DFT results

With G0W0@r2SCAN, with spin-orbit coupling where it matters, at 300 K, we obtain for trigonal S1 Se1 Zr1 (P3m1) a G0W0 electron density-of-states effective mass of 2.09 m_e.